Nickel at an interstitial site in Cu₄Ge [I4/m, tetragonal] was studied in r2SCAN, where its volume change on inserting one Ni atom equals 19.5 Å^3 and its total magnetic moment of the cell with one extra Ni atom relative to the pristine cell equals 0.00 μ_B.